Calculated properties

When Y2RhAuC (No. 123) is calculated with DFT (r2SCAN), the nearest neighbours (Rh–C) is 1.92 Å, the nearest neighbours (Y–C) is 2.49 Å and the nearest neighbours (Y–Au) is 3.15 Å. We ran DFT (r2SCAN) on TlSn2(PO4)3 (No. 167) and found that its nearest neighbours (P–O) is 1.53 Å, its nearest neighbours (Sn–O) is 2.02 Å and its nearest neighbours (Tl–O) is 2.88 Å. When La4YMg5 (No. 123) is calculated with DFT (r2SCAN), the nearest neighbours (Y–Mg) is 3.31 Å and the nearest neighbours (La–Mg) is 3.43 Å. We ran DFT (r2SCAN) on Na4PtIn3O8 (No. 12) and found that its nearest neighbours (Pt–O) is 2.08 Å, its nearest neighbours (In–O) is 2.16 Å and its nearest neighbours (Na–O) is 2.29 Å. We ran r2SCAN+rVV10 on Pb2InUS6 (No. 146) and found that its nearest neighbours (In–S) is 2.58 Å, its nearest neighbours (U–S) is 2.59 Å and its nearest neighbours (Pb–S) is 2.95 Å. When LiCaSbCl6 (No. 163) is calculated with r2SCAN+rVV10, the nearest neighbours (Li–Cl) is 2.56 Å, the nearest neighbours (Sb–Cl) is 2.67 Å and the nearest neighbours (Ca–Cl) is 2.72 Å. We ran DFT (r2SCAN) on Fe2Pt8Ga (No. 12) and found that its nearest neighbours (Fe–Pt) is 2.63 Å and its nearest neighbours (Pt–Ga) is 2.64 Å. When C7H11MnN2O4P (No. 4) is calculated with r2SCAN+rVV10, the nearest neighbours (H–O) is 0.98 Å, the nearest neighbours (N–H) is 1.02 Å, the nearest neighbours (H–C) is 1.08 Å, the nearest neighbours (N–C) is 1.34 Å, the nearest neighbours (P–O) is 1.52 Å and the nearest neighbours (Mn–O) is 2.08 Å. When RaZr2F10 (C2/c) is calculated with DFT (r2SCAN), the nearest neighbours (Zr–F) is 1.97 Å and the nearest neighbours (Ra–F) is 2.77 Å. When LaPdAuIn (R3m) is calculated with DFT (r2SCAN), the nearest neighbours (Pd–In) is 2.76 Å, the nearest neighbours (Au–In) is 2.93 Å and the nearest neighbours (La–Pd) is 2.95 Å. When Ag7TaS6 (No. 8) is calculated with DFT (r2SCAN), the nearest neighbours (Ta–S) is 2.28 Å and the nearest neighbours (Ag–S) is 2.47 Å. When TaVMn (Imma) is calculated with DFT (r2SCAN), the nearest neighbours (V–Mn) is 2.46 Å and the nearest neighbours (Ta–Mn) is 2.86 Å. We ran DFT (r2SCAN) on Pd5AgP (No. 123) and found that its nearest neighbours (Pd–P) is 2.41 Å and its nearest neighbours (Pd–Ag) is 2.78 Å. When HfV2Pd9 (P4/mmm) is calculated with DFT (r2SCAN), the nearest neighbours (V–Pd) is 2.72 Å, the nearest neighbours (Pd–Pd) is 2.75 Å and the nearest neighbours (Hf–Pd) is 2.77 Å. We ran DFT (r2SCAN) on NiPtZn (No. 38) and found that its nearest neighbours (Ni–Pt) is 2.56 Å, its nearest neighbours (Pt–Zn) is 2.56 Å and its nearest neighbours (Ni–Zn) is 2.60 Å. When CdZnSe2 (No. 122) is calculated with r2SCAN+rVV10, the nearest neighbours (Zn–Se) is 2.45 Å and the nearest neighbours (Cd–Se) is 2.64 Å. When K2Na2P2S6 (No. 12) is calculated with r2SCAN+rVV10, the nearest neighbours (P–S) is 2.03 Å, the nearest neighbours (Na–S) is 2.89 Å and the nearest neighbours (K–S) is 3.15 Å. We ran r2SCAN+rVV10 on RbPdPaS3 (Cmcm) and found that its nearest neighbours (Pd–S) is 2.42 Å, its nearest neighbours (Pa–S) is 2.68 Å and its nearest neighbours (Rb–S) is 3.30 Å. When La2Ag (No. 140) is calculated with DFT (r2SCAN), the nearest neighbours (Ag–Ag) is 3.04 Å and the nearest neighbours (La–Ag) is 3.31 Å. When Ni5Pt7 (C2/m) is calculated with DFT (r2SCAN), the nearest neighbours (Ni–Pt) is 2.55 Å. We ran DFT (r2SCAN) on BaLa2Zn (No. 123) and found that its nearest neighbours (La–Zn) is 3.19 Å and its nearest neighbours (Ba–Ba) is 3.90 Å. We ran r2SCAN+rVV10 on Rb2GdTbS4 (No. 164) and found that its nearest neighbours (Tb–S) is 2.78 Å, its nearest neighbours (Gd–S) is 2.79 Å and its nearest neighbours (Rb–S) is 3.30 Å. When La5Re2O12 (No. 12) is calculated with DFT (r2SCAN), the nearest neighbours (Re–O) is 1.96 Å and the nearest neighbours (La–O) is 2.40 Å. We ran DFT (r2SCAN) on Ti2Co2Ir2ZnAl (P-4m2) and found that its nearest neighbours (Ir–Al) is 2.57 Å, its nearest neighbours (Ti–Ir) is 2.57 Å, its nearest neighbours (Co–Zn) is 2.59 Å and its nearest neighbours (Ti–Co) is 2.59 Å. When MgAl6O10 (No. 8) is calculated with DFT (r2SCAN), the nearest neighbours (Al–O) is 1.74 Å and the nearest neighbours (Mg–O) is 1.86 Å. We ran DFT (r2SCAN) on YCr2SiC (No. 63) and found that its nearest neighbours (Cr–C) is 1.87 Å, its nearest neighbours (Cr–Si) is 2.45 Å and its nearest neighbours (Y–C) is 2.66 Å. When Ca2Ni3PtSi4 (No. 115) is calculated with DFT (r2SCAN), the nearest neighbours (Ni–Si) is 2.32 Å, the nearest neighbours (Pt–Si) is 2.40 Å and the nearest neighbours (Ca–Ni) is 3.04 Å. When ZrFe5Ga7 (No. 44) is calculated with DFT (r2SCAN), the nearest neighbours (Fe–Ga) is 2.47 Å, the nearest neighbours (Fe–Fe) is 2.49 Å and the nearest neighbours (Zr–Ga) is 2.80 Å. When Ti5Ta2FeCo2 (No. 127) is calculated with DFT (r2SCAN), the nearest neighbours (Ti–Co) is 2.38 Å, the nearest neighbours (Ti–Fe) is 2.55 Å and the nearest neighbours (Ta–Co) is 2.71 Å. We ran DFT (r2SCAN) on RbCa(NH2)3 (No. 15) and found that its nearest neighbours (N–H) is 1.02 Å, its nearest neighbours (Ca–N) is 2.49 Å and its nearest neighbours (Rb–N) is 3.02 Å. We ran DFT (r2SCAN) on Hf6CN5 (C2/m) and found that its nearest neighbours (Hf–C) is 2.23 Å and its nearest neighbours (Hf–N) is 2.26 Å. We ran DFT (r2SCAN) on Pd5Bi2Sb2 (No. 12) and found that its nearest neighbours (Pd–Sb) is 2.74 Å and its nearest neighbours (Pd–Bi) is 2.79 Å.